Calculated properties

[DFT (r2SCAN)] Sr₂CuTe₂F₂ in P-4m2, no. 115, at 300 K (remark: metallic, and in good metals electrons carry most of the heat; the lattice part leaves out scattering by electrons, so may be too high): κ_lat = 2.3 W m⁻¹ K⁻¹, κ_L (isotopically pure) = 2.3 W m⁻¹ K⁻¹, κ_lat (grain size 100 nm) = 1.7 W m⁻¹ K⁻¹, lattice thermal diffusivity = 1.4 mm²/s, C_V/V = 1.69 MJ/(m³ K), heat-capacity-weighted anharmonic linewidth (% of frequency) = 2.7
[vdW-DF-cx] Cs3H2F in P-3m1: softest optical mode frequency at q = 0 (negative if unstable) = 36.41 cm-1
[r²SCAN+U] BaCuCoF₆ in C2, no. 5: elastic stiffness C11 = 89.7 GPa, elastic stiffness C12 = 44.6 GPa, elastic stiffness C13 = 51.9 GPa, elastic stiffness C22 = 95.4 GPa, elastic stiffness C23 = 47.5 GPa, elastic stiffness C33 = 80.7 GPa
[DFT (r2SCAN)] PdAlPaO₆ in P312, no. 149: mean atoms-in-molecules (AIM) basin volume for Pd = 10.6 Å3, mean atoms-in-molecules (AIM) basin volume for Al = 3.2 Å3, mean atoms-in-molecules (AIM) basin volume for Pa = 15.7 Å3, mean atoms-in-molecules (AIM) basin volume for O = 12.3 Å3
[r²SCAN with HSE06 band edges] ZnIn₂SnP₄ in I-42m, no. 121, O atom occupying a P lattice site (O_P), in the growth that favours it most: midgap formation energy = 1.68 eV
[r²SCAN+U+rVV10] MoBr₂Cl in Pmmn, no. 59: E_hull = 38 meV per atom, ρ_calc = 4.23 g cm⁻³
[DFT (r2SCAN)] Sc₄Ru₂PdCu in R-3m, no. 166: interband ε_2 at 0.5 eV = 68, interband ε_2 at 0.75 eV = 45, interband ε_2 at 1 eV = 45, interband ε_2 at 1.25 eV = 34, interband ε_2 at 1.5 eV = 23, interband ε_2 at 2 eV = 12
[DFT (r2SCAN)] VPd₂Pt₃ in P2₁/m, no. 11: net magnetization = 0.0 μ_B/atom
[r²SCAN+U+rVV10] Sr2VCl6 in P21/c: NN V–Cl separation = 2.46 angstrom, NN Sr–Cl separation = 2.90 angstrom
[HSE06 + spin-orbit coupling] CaMg₂SbAs in P3m1, no. 156, CB electrons: thermoelectric power (TEP) at 300 K with doping of 1e+18 per cubic centimetre = -532 uV/K, thermoelectric power (TEP) at 300 K with doping of 1e+19 per cubic centimetre = -336 uV/K, thermoelectric power (TEP) at 300 K with doping of 1e+20 per cubic centimetre = -156 uV/K, thermoelectric power (TEP) at 300 K with doping of 1e+21 per cubic centimetre = -39 uV/K
[SevenNet-0 (machine-learned potential)] Li₂Ga₂S₃Se in C2, no. 5: softest optical mode frequency at q = 0 (negative if unstable) = 85.08 cm-1
[r²SCAN+rVV10] Rb₂ThI₅Cl in I4mm, no. 107: EFG V_zz (Rb) = 0.62 ×10²¹ V/m², EFG asymmetry parameter η at the Rb site = 0.28, absolute value of eQV_zz/h at the rubidium nucleus = 2.00 MHz, highest Rb NQR frequency = 1.01 MHz, EFG V_zz (Th) = -17.3 ×10²¹ V/m², EFG asymmetry parameter η at the Th site = 0.00